Computed values

r²SCAN predicts that Rh<sub>12</sub>Zr<sub>3</sub>Sc (P4/mmm) has an ε<sub>2</sub>^inter(0.5 eV) of 21, an ε<sub>2</sub>^inter(0.75 eV) of 37, an ε<sub>2</sub>^inter(1 eV) of 65, an ε<sub>2</sub>^inter(1.25 eV) of 60, an ε<sub>2</sub>^inter(1.5 eV) of 41 and an ε<sub>2</sub>^inter(2 eV) of 20.
r2SCAN+rVV10 predicts that NpLaBa<sub>2</sub>S<sub>6</sub> (P2<sub>1</sub>/c) has an absolute value of eQV_zz/h at the lanthanum nucleus of 10.5 MHz and a position of the highest-frequency peak in the lanthanum NQR spectrum of 2.05 MHz.
r2SCAN shifted to the HSE06 gap predicts that benitoite (TiBaSi<sub>3</sub>O<sub>9</sub>) has an energy at which direct absorption first reaches 1 per micrometre of 5.06 eV, a theoretical energy difference ΔE (absorption onset minus band gap) of 0.02 eV, an energy at which direct absorption first reaches 10 per micrometre of 5.27 eV, a direct optical absorption coefficient α at λ = 589 nm of 0.00 per μm and an ideal PCE at 0.5 μm absorber thickness (direct transitions only) of 0.0 %.
r2SCAN+U+rVV10 predicts that MnCu<sub>2</sub>PbCl<sub>8</sub> (P-1) has an E<sub>form</sub> of -1.03 eV atom⁻¹.
r²SCAN predicts that PdRhZr (Cmmm) has a g(E<sub>F</sub>) of 0.26 per eV per atom.
MACE-MPA-0 (machine-learned potential) predicts that hexagonal diamond Sn (P6<sub>3</sub>/mmc) (-1.5% biaxial strain in the (0001) plane) has an energy difference ΔE with respect to the unstrained lattice of 3.670 meV per atom and a mean biaxial stress (tension positive) of -1.126 GPa.
GGA-PBEsol predicts that AgAuBaGe<sub>2</sub> (I-4m2) has a lowest zone-center optical phonon frequency (negative if imaginary) of 32.74 cm^-1, a phonon-limited basal-plane resistivity at 300 K of 24.59 μΩ·cm, a phonon contribution to the c-axis resistivity at 300 K of 12.95 μΩ·cm, an electron-phonon coupling constant λ of 0.449 and an electron MFP at 300 K of 8.249 nm.
r²SCAN predicts that Pt<sub>2</sub>Pd<sub>8</sub>Rh (C2/m) has an average Rh Bader charge of 0.16 e, an average Pd Bader charge of 0.02 e and an average Pt Bader charge of -0.18 e.